Formula, Space group, Theory, Result
B2HfMgO6, R-3, LDA, "cell volume (hexagonal axes, 30 atoms) 283.9 Å³"
C4Ge3Si5, Pm, PBE, cell volume 165.0 Å³; number of atoms in the cell 12; volume per atom 13.75 Å³
Pt3Rh, Pm-3m, HSE06, cell volume 58.80 Å³; number of formula units Z 1
LiO, P-62m, r²SCAN, cell volume 96.26 Å³; number of atoms in the cell 12